Task: estimate the DFT (LDA) result for Mg$_2$Ge$_2$AsP$_3$ (space group C2, monoclinic).
Answer: volume of the unit cell 360.5 Å³ and number of formula units Z 2

Q: What does MACE-MPA-0 (machine-learned potential) give for CaAl2HfO6 (space group R32)?
A: The volume of the unit cell (hexagonal axes, 30 atoms) is 302.3 Å³ and the volume per atom is 10.08 Å³.

Q: What does DFT-PBEsol give for LiO4I (space group I41/a)?
A: The volume of the unit cell (Z = 4) is 288.5 Å³ and the volume per atom is 12.02 Å³.

Q: What does r2SCAN+D4 give for vanadyl trifluoride (space group Pmm2, orthorhombic)?
A: The volume of the unit cell is 99.05 Å³ and the number of atoms in the cell is 5.

Task: estimate the r2SCAN+U result for Cu$_3$Co$_9$O$_{16}$ (space group C222, orthorhombic).
Answer: volume of the unit cell (56 atoms) 520.8 Å³ and volume per atom 9.300 Å³

Task: estimate the DFT (LDA) result for CuZn (space group R-3m, rhombohedral).
Answer: volume of the unit cell (hexagonal axes) 71.66 Å³ and number of atoms in the cell 6

Q: What does r2SCAN+rVV10 give for Pd$_2$Se$_2$IBr$_3$ (space group Pm, monoclinic)?
A: The volume of the unit cell is 202.3 Å³ and the number of formula units Z is 1.

Task: estimate the PET-MAD-S 1.6 (machine-learned potential) result for La$_2$Pd$_3$IrGe$_4$ (space group P4mm, tetragonal).
Answer: volume of the unit cell 192.7 Å³ and number of formula units Z 1

Task: estimate the DFT (r2SCAN) result for NbMoAl$_{10}$ (space group R-3, rhombohedral).
Answer: volume of the unit cell (hexagonal axes) 559.2 Å³ and number of atoms in the cell 36

Task: estimate the HSEsol+SOC result for CuBiOTe (space group P4/nmm, tetragonal).
Answer: volume of the unit cell (Z = 2) 151.1 Å³ and volume per atom 18.88 Å³

Q: What does r2SCAN+SOC give for Sb3AlN3P (space group P3m1)?
A: The volume of the unit cell is 167.6 Å³ and the number of atoms in the cell is 8.

Task: estimate the DFT-PBEsol result for Sr$_4$AsI$_5$ (space group C2/m, monoclinic).
Answer: volume of the unit cell (Z = 2) 810.0 Å³

Task: estimate the SevenNet-0 (machine-learned potential) result for Hf$_3$VN (space group Cmcm, orthorhombic).
Answer: volume of the unit cell (Z = 4) 333.4 Å³

Q: What does SevenNet-0 (machine-learned potential) give for Sc2ZrAl5 (space group I4/mmm)?
A: The volume of the unit cell (Z = 2) is 295.9 Å³ and the volume per atom is 18.49 Å³.

Task: estimate the rev-vdW-DF2 result for antimony(III) iodide (space group Immm, orthorhombic).
Answer: volume of the unit cell 324.2 Å³, number of atoms in the cell 8 and volume per atom 40.52 Å³

Q: What does DFT-PBEsol give for CoNiAl$_2$ (space group P4/mmm, tetragonal)?
A: The volume of the unit cell is 46.13 Å³ and the number of formula units Z is 1.

Task: estimate the DFT-PBEsol result for Sr$_2$LaNbO$_6$ (space group I4/m, tetragonal).
Answer: volume of the unit cell (20 atoms) 298.3 Å³ and volume per atom 14.91 Å³

Q: What does DFT (r2SCAN) give for K2Pb2O3 (space group R-3m)?
A: The volume of the unit cell (hexagonal axes, Z = 3) is 476.1 Å³.

Q: What does PET-MAD-S 1.6 (machine-learned potential) give for BaMg2S3 (space group P-3m1)?
A: The volume of the unit cell is 132.5 Å³ and the number of formula units Z is 1.

Task: estimate the DFT (r2SCAN) result for LaYB2O6 (space group P-1).
Answer: volume of the unit cell (Z = 3) 352.5 Å³

Q: What does r2SCAN+D4 give for α-uranyl oxide (space group P-3m1, trigonal)?
A: The volume of the unit cell (Z = 1) is 50.84 Å³.

Task: estimate the DFT (r2SCAN) result for DyHg (space group Pm-3m, cubic).
Answer: volume of the unit cell (Z = 1) 50.22 Å³

Q: What does r2SCAN+rVV10 give for CuFeBr$_4$ (space group P-42c, tetragonal)?
A: The volume of the unit cell is 339.5 Å³ and the number of formula units Z is 2.

Q: What does PET-OMat-S (machine-learned potential) give for Ag2CuClBr2 (space group P3m1)?
A: The volume of the unit cell (6 atoms) is 132.0 Å³ and the volume per atom is 22.00 Å³.

Task: estimate the PET-OMat-S (machine-learned potential) result for WSiC$_2$ (space group P6$_3$mc, hexagonal).
Answer: volume of the unit cell (Z = 2) 93.75 Å³ and volume per atom 11.72 Å³

Task: estimate the hybrid DFT (HSE06) result for Ba4Hf3PoO12 (space group I4/m).
Answer: volume of the unit cell 603.2 Å³ and number of formula units Z 2

Task: estimate the DFT-PBEsol result for Hf$_2$AlN MAX phase (space group P6$_3$/mmc, hexagonal).
Answer: volume of the unit cell 123.3 Å³ and number of formula units Z 2

Q: What does r2SCAN+rVV10 give for PbSn$_3$Te$_4$ (space group Pm-3m, cubic)?
A: The volume of the unit cell (8 atoms) is 259.0 Å³.

Task: estimate the MACE-MPA-0 (machine-learned potential) result for auricupride (AuCu$_3$).
Answer: volume of the unit cell (Z = 1) 54.39 Å³

Q: What does PBE+U give for Rb3NaCo2F8 (space group P-3m1, trigonal)?
A: The volume of the unit cell is 262.2 Å³ and the number of atoms in the cell is 14.

Task: estimate the DFT-PBEsol result for UK2Br6 (space group #225).
Answer: volume of the unit cell (36 atoms) 1245 Å³ and volume per atom 34.57 Å³

Q: What does r2SCAN+rVV10 give for DyWB$_4$ (space group Pbam, orthorhombic)?
A: The volume of the unit cell (24 atoms) is 252.0 Å³ and the volume per atom is 10.50 Å³.